First-principles data

At the DFT (PBEsol) level, tetragonal Sn3C2 in I-4m2, no. 119 (remark: doubtful) shows a density of states N(E) averaged over approximately E_F ± 0.2 eV of 0.365 states/eV per atom.

At the SCAN+rVV10 level, trigonal AuIn2SnBi in P3m1, no. 156 shows a density of states N(E) averaged over approximately E_F ± 0.2 eV of 0.457 states/eV per atom.

At the r2SCAN meta-GGA level, cubic perovskite SrFeO3 (-1% biaxial strain in the (001) plane) shows a density of states N(E) averaged over approximately E_F ± 0.2 eV of 0.172 states/eV per atom, a degree of spin polarisation around E_F of 9.07 %, a highest spin magnetic moment among all atomic sites of 3.325 Bohr magnetons, a strain energy of 2.296 meV atom⁻¹ and a mean biaxial stress (tension positive) of -3.050 GPa. In experiments on unstrained SrFeO3 (cubic perovskite, Pm-3m), the ordered moment is 2.7 μB (for Fe, spiral order, near-stoichiometric oxygen).

According to MS0, orthorhombic ordered Nb0.25Ta0.75 in Immm, no. 71 (at 8 GPa) has a density of states N(E) averaged over approximately E_F ± 0.2 eV of 1.280 states/eV per atom and an average band velocity magnitude at E_F of 4.828 10⁵ m/s.

At the r2SCAN meta-GGA level, tetragonal LaPd2Al2 in P4/nmm, no. 129 shows a density of states N(E) averaged over approximately E_F ± 0.2 eV of 0.659 states/eV per atom.

According to rMS-RPBEl, MgRh2Zn in Fm-3m has a density of states N(E) averaged over approximately E_F ± 0.2 eV of 0.638 states/eV per atom and an average band velocity magnitude at E_F of 5.702 10⁵ m/s.

According to DFT (PBEsol), tetragonal TaGe2 in P4/nmm, no. 129 has a density of states N(E) averaged over approximately E_F ± 0.2 eV of 0.377 states/eV per atom, a ħω_p (directional average) of 4.270 eV, a Drude plasma frequency for light polarized in the basal plane of 4.911 eV, a Drude ħω_p (c-axis component) of 2.542 eV, a direction-averaged ρλ of 15.81 10⁻¹⁶ Ω m² and a (ρλ)_ab of 11.85 10⁻¹⁶ Ω m².

According to HSE03, the (10-10) face of hexagonal Zr3Co2PtAl3 in P-62m, no. 189 (6.0 Å film) has a density of states N(E) averaged over approximately E_F ± 0.2 eV of 0.885 states/eV per atom.

At the MS-PBEl level, trigonal Nb2Ti4Co3 in P-3m1, no. 164 shows a density of states N(E) averaged over approximately E_F ± 0.2 eV of 1.017 states/eV per atom, a degree of spin polarisation around E_F of -12.48 % and a highest spin magnetic moment among all atomic sites of 1.264 Bohr magnetons.

At the HSE06 hybrid DFT level, orthorhombic ordered Sr0.5Ca0.5Al in Amm2, no. 38 shows a density of states N(E) averaged over approximately E_F ± 0.2 eV of 0.432 states/eV per atom, an average band velocity magnitude at E_F of 6.268 10⁵ m/s, a polycrystalline shear modulus in the Voigt-Reuss-Hill approximation of 18.10 GPa, a Young's modulus (Voigt–Reuss–Hill average) of 44.30 GPa, a Poisson's ratio from the Hill-averaged bulk and shear moduli of 0.224 and a longitudinal wave velocity of the polycrystalline aggregate of 4.521 km s⁻¹.

According to HSE06 hybrid DFT, γ-TiAl in P4/mmm, no. 123 (+1% uniaxial strain along [001]) has a density of states N(E) averaged over approximately E_F ± 0.2 eV of 0.551 states/eV per atom, an average band velocity magnitude at E_F of 5.428 10⁵ m/s, a strain energy of 0.969 meV atom⁻¹ and a uniaxial stress (tension positive) of 1.859 GPa.

At the WC level, rhombohedral Mg2NiCu3 in R-3m, no. 166 (on the lattice of Mg2IrCu3) shows a density of states N(E) averaged over approximately E_F ± 0.2 eV of 0.333 states/eV per atom.

According to LAK, In2GaTe2S in P4mm has a density of states N(E) averaged over approximately E_F ± 0.2 eV of 0.326 states/eV per atom.

According to OFR2, cubic ZrTl6 in Fm-3m, no. 225 (remark: doubtful) has a density of states N(E) averaged over approximately E_F ± 0.2 eV of 0.485 states/eV per atom.

At the r2SCAN meta-GGA level, monoclinic PtNi3Ge4 in Pm, no. 6 (+3% uniaxial strain along [010]) shows a density of states N(E) averaged over approximately E_F ± 0.2 eV of 0.322 states/eV per atom, a strain energy of 4.800 meV atom⁻¹ and a uniaxial stress (tension positive) of 3.501 GPa.

According to AM05, tetragonal Pd4Se in P-421c, no. 114 (+3.6% uniaxial strain along [001], other dimensions held) has a density of states N(E) averaged over approximately E_F ± 0.2 eV of 0.478 states/eV per atom, a strain energy of 11.30 meV atom⁻¹ and a uniaxial stress (tension positive) of 6.254 GPa.

At the r2SCAN meta-GGA level, orthorhombic Ti4Ru3Al in Pmmm, no. 47 shows a density of states N(E) averaged over approximately E_F ± 0.2 eV of 0.435 states/eV per atom.

At the DFT-LDA level, orthorhombic VWB4 in Pmmm, no. 47 (+2% uniaxial strain along [100]) shows a density of states N(E) averaged over approximately E_F ± 0.2 eV of 0.454 states/eV per atom.

At the DFT-LDA level, the (110) face of tetragonal Ti3Zn2Ga in P4/mmm, no. 123 (7.9 Å film) shows a density of states N(E) averaged over approximately E_F ± 0.2 eV of 1.239 states/eV per atom.

According to HSE06 hybrid DFT, tetragonal Ni2CuZn5 in I4/mmm, no. 139 has a density of states N(E) averaged over approximately E_F ± 0.2 eV of 0.279 states/eV per atom.

At the r²SCAN+rVV10 level, orthorhombic Sn3CdO4 in Amm2, no. 38 shows a density of states N(E) averaged over approximately E_F ± 0.2 eV of 0.033 states/eV per atom.

According to HSE06 hybrid DFT, PbSn2ZnTe4 in C2/m has a density of states N(E) averaged over approximately E_F ± 0.2 eV of 0.053 states/eV per atom.

At the LDA (VWN) level, NiAl in R-3m shows a density of states N(E) averaged over approximately E_F ± 0.2 eV of 0.393 states/eV per atom and an average band velocity magnitude at E_F of 6.329 10⁵ m/s.

At the BEEF-vdW level, tetragonal Pd2AgCu3 in P4/mmm, no. 123 shows a density of states N(E) averaged over approximately E_F ± 0.2 eV of 0.235 states/eV per atom and a relative total energy (I4/mmm phase taken as zero) of 4.28 meV atom⁻¹.